r2SCAN predicts that ordered SrS0.25Se0.75 [Pmmm, orthorhombic] has a static dielectric constant κ of 10.7.
r2SCAN predicts that CaCu5-type YFe5 [P6/mmm, hexagonal] has a 450 nm reflectance of 51 %, a 550 nm reflectance of 53 %, a 633 nm reflectance of 56 % and a 650 nm reflectance of 57 %.
r2SCAN predicts that Ti3NbSn2C2 [P3m1, trigonal] has a Ti 3d PDOS per atom integrated over occupied states of 2.9, an E_F-referenced center of mass of the occupied Ti 3d partial DOS of -2.67 eV, a Nb 4d PDOS per atom integrated over occupied states of 4.2, an E_F-referenced center of mass of the occupied Nb 4d partial DOS of -3.22 eV, a Sn 5s PDOS per atom integrated over occupied states of 1.4 and an E_F-referenced center of mass of the occupied Sn 5s partial DOS of -7.93 eV.
r2SCANh gives PdWO4 [Cmcm, orthorhombic] (nonmagnetic calculation) a V/N of 13.9 A^3/atom.
r2SCAN shifted to the HSE06 gap gives K2NpF6 [Immm, orthorhombic] a RI (long-wavelength limit) of 1.48, an electronic contribution to the dielectric constant of 2.18, a refractive index at 589 nm of 1.49, a Δn(λ → ∞) of 0.027, a double refraction for 589 nm light of 0.028 and an Abbe value of 77.
r2SCAN+rVV10 gives Ba3Hf2S7 [Cmmm, orthorhombic] an electron mass parallel to the c-axis of 0.18 m₀ and an electron effective mass along a of 0.20 m₀.
r2SCAN predicts that quaternary Heusler CrFeCoGa(100) surface (terminated by CrGa over FeCo and, on the other side, terminated by FeCo over CrGa) has a surface energy averaged over both terminations of 2.32 J m⁻² and an average of the principal surface stresses (mean of both faces, tension positive) of 2.0 N/m.
r2SCAN gives LuNbB4 [P6/mmm, hexagonal] an electric field gradient V_zz at Lu of 6.23 ×10²¹ V/m², a (V_xx − V_yy)/V_zz at the Lu site of 0.00, a magnitude of e²qQ/h at the Lu site of 525 MHz, a highest Lu NQR frequency of 113 MHz, an electric field gradient V_zz at Nb of 2.01 ×10²¹ V/m² and a (V_xx − V_yy)/V_zz at the Nb site of 0.00.
r2SCAN with hybrid band edges gives the Sc0.7Zr0.3O1.65/silicon insulator-semiconductor interface (remark: a learned potential made the glass; this method failed its lab check) an electron tunneling barrier of 1.398 eV and a hole tunneling barrier of 3.311 eV.
DD-PBE0 predicts that LaTiTaO6 [P-31c, trigonal] (+1% biaxial (0001) strain at constant perpendicular cell length) has a computed band gap of 5.68 eV.
r2SCAN+rVV10 with HSE06 band edges predicts that V_Mg in ordered Mg0.75Cd0.25Te [P-43m, cubic] (remark: further charges may be stable) has an unpaired electron number in the q = +2 state of 0.00, an unpaired electron number in the q = -1 state of 1 and an unpaired electron number in the q = -2 state of 0.00.
HSE06 + SOC gives electrons in BaSrMgAs2 [Cmc21] a max. power factor/τ (Seebeck magnitude ≥ 100 μV/K, T = 300 K) of 3.6 ×10¹⁰ W/(m K² s), a max. power factor/τ (Seebeck magnitude ≥ 100 μV/K, T = 600 K) of 9.7 ×10¹⁰ W/(m K² s) and a max. power factor/τ (Seebeck magnitude ≥ 100 μV/K, T = 900 K) of 22 ×10¹⁰ W/(m K² s).
r2SCAN+rVV10 with HSE06 band edges gives H_i in Na2SiO2(OH)2·4H2O [P-1, triclinic] (under the most favorable growth conditions for the defect) a formation energy with the Fermi level at midgap of 0.99 eV.
HSE06 + SOC predicts that electrons in Ba3SrCa2W2O12 [P1] has a (PF/τ)_max (300 K) of 17 ×10¹⁰ W/(m K² s), a (PF/τ)_max (600 K) of 34 ×10¹⁰ W/(m K² s) and a (PF/τ)_max (900 K) of 41 ×10¹⁰ W/(m K² s).
r2SCAN+rVV10 with HSE06 band edges gives Si_Al in AgCdAlTe3 [Cm, monoclinic] an emission bandwidth at 300 K for hole capture by a center of charge 0 of 0.33 eV.
r2SCAN+rVV10 predicts that Cs2SnSb2 [Ibam, orthorhombic] has an electron mass parallel to the c-axis of 0.45 m₀, an electron effective mass along a of 5.4 m₀ and an electron effective mass along b of 10 m₀.
r2SCAN gives a random solid solution of FexMn1−xAl6 (x = 0.75) [Cmcm, orthorhombic] an average first-neighbour Fe–Al interatomic distance of 2.52 Å and an average first-neighbour Mn–Al interatomic distance of 2.53 Å.
r2SCAN+rVV10 gives Mn4PdPt3(112) surface [I4/mmm, tetragonal] a specific surface energy of 2.37 J m⁻².
r2SCAN gives Bi(IO3)3 [P21/c] an electric field gradient V_zz at Bi of 8.09 ×10²¹ V/m², a (V_xx − V_yy)/V_zz at the Bi site of 0.94, a magnitude of e²qQ/h at the Bi site of 82.6 MHz and a highest Bi NQR frequency of 12.7 MHz.
r2SCAN predicts that AgPtRhO4 [Imma] has a m*_DOS (electrons) of 2.3 m₀, an effective density of states in the conduction band at 300 K of 8.7e+19 cm^-3, a ΔE to next CB of 0.17 eV, an effective hole mass of 3.7 m₀, a m*_DOS,h of 7.6 m₀ and an effective density of states for holes at T = 300 K of 5.3e+20 cm^-3.
r2SCAN gives Ni6AlAs [P4/mmm] a Ni–Al nearest-neighbor distance of 2.49 Å, a smallest nickel–nickel separation d_min of 2.49 Å and a Ni–As nearest-neighbor distance of 2.50 Å.
r2SCAN and HSE06 gives BaLa4Cu5O12 [P4/m, tetragonal] a vibrational frequency with the highest IR intensity of 294 cm^-1, an IR intensity of the most intense mode of 2683 km/mol, a total infrared absorption intensity of 14424 km/mol and a highest infrared-active longitudinal optical mode frequency of 668 cm^-1.
r2SCAN+rVV10 predicts that TlAgHfSe3 [P2_1/m, monoclinic] has a formation energy of -0.94 eV per atom.
r2SCAN+rVV10 gives Ag2Pd7F18 [P2_1/c, monoclinic] a maximum local magnetic moment of 1.35 μB and a μ_0M of 0.00 T.
r2SCAN+U gives NaUSiO5 [C2/c] a hull distance of 0.0 meV atom⁻¹ and a ρ_calc of 5.43 g/cm³.
r2SCAN gives TlPuO3(SeO3) [P1, triclinic] a size of the spin moment per plutonium atom with spin-orbit interaction included of 0.92 μB and a net spin magnetic moment including spin–orbit interaction of 0.95 μB per formula unit.
r2SCAN gives AlN [P4_2/mnm, tetragonal] (calculated at 300 K) a median phonon mean free path for heat conduction of 300 nm, a median speed of heat-carrying phonons of 5.9 km s⁻¹ and a median phonon lifetime (heat-carrying modes) of 42 ps.
r2SCAN+rVV10 predicts that CsPrTiSe4 [P21/m] has a V/N of 32.1 A^3/atom.
r2SCAN with HSE06 band edges predicts that F on S's site in Zn2TeS [Cm] (site 2a at 0.92 0 0.28, in the growth that favours it most) has a formation energy with the Fermi level at midgap of 1.21 eV.
r2SCAN+U predicts that WO2F [C2/c] (at 300 K) has a median phonon mean free path for heat conduction of 12 nm, a median speed of heat-carrying phonons of 4.4 km s⁻¹ and a median phonon lifetime (heat-carrying modes) of 2.1 ps.
EAM (force field) gives Au5Cu3Ni [Fmm2] a modulus of rigidity (Hill average) of 34.30 GPa, an E_VRH of 95.22 GPa, a max. Γ phonon freq. (computed cell) of 173.6 cm^-1, a mixing energy relative to Au5Cu4 and Au5Ni4 in the I4/mmm structure of 0.715 meV atom⁻¹, a Poisson's ratio (Hill) of 0.388 and a polycrystalline longitudinal sound velocity of 3.486 km s⁻¹.
r2SCAN gives Ca3AgGe3 [C2/m, monoclinic] an Ag 4d PDOS per atom integrated over occupied states of 9.8, an E_F-referenced center of mass of the occupied Ag 4d partial DOS of -5.20 eV, a Ge 4s PDOS per atom integrated over occupied states of 1.6, an E_F-referenced center of mass of the occupied Ge 4s partial DOS of -8.41 eV, a Ge 4p PDOS per atom integrated over occupied states of 3.7 and an E_F-referenced center of mass of the occupied Ge 4p partial DOS of -2.25 eV.